When hole-type charge carriers in monoclinic barium copper zirconium sulfide (Ba2Cu2ZrS5) (C2/m, No. 12) is calculated with HSE06 + SOC, the maximum power factor per unit relaxation time (PF/τ) for Seebeck magnitudes ≥ 100 μV/K at 300 K is 8.3 ×10¹⁰ W/(m K² s).